DFT results

We ran r²SCAN on tetragonal SnAl$_2$Ni$_9$ (#123) and found that its formation energy relative to the convex hull is 11 meV per atom, its cohesive energy E$_c$ is 4.68 eV atom⁻¹, its N(E$_F$) is 0.59 per eV per atom, its bare linear specific-heat coefficient γ$_b$ is 16.8 mJ/(mol K²), its mass density is 8.43 g/cm^3 and its E$_{form}$ (SOC) is -0.316 eV atom⁻¹.
We ran PBEsol+DMFT on hexagonal Nb$_3$Ta$_4$ (#191) and found that its electronic heat capacity coefficient is 18.130 mJ/(mol K²).
When Ni$_{61}$Pt$_{22}$B$_{17}$ metallic glass (at.%) is calculated with r²SCAN (remark: a learned potential made the glass), the N(E$_F$) is 1.1 per eV per atom and the bare Sommerfeld coefficient is 3.1 ×10⁻⁴ k_B/K per atom.
We ran r²SCAN+rVV10 on Cd3TeS2 (Fdd2) and found that its 50 K vibrational entropy is 48.0 J/(mol K), its 100 K vibrational entropy is 103.8 J/(mol K), its 200 K vibrational entropy is 186.6 J/(mol K), its 298 K vibrational entropy is 241.2 J/(mol K), its 600 K vibrational entropy is 342.6 J/(mol K) and its 1000 K vibrational entropy is 418.2 J/(mol K).